Calculated properties

ilmenite-type ZnGeO3 (space group R-3) by HSE06 => calculated least direct gap 4.64 eV, density 6.25 g/cm³, energy above competing phases 37 meV/atom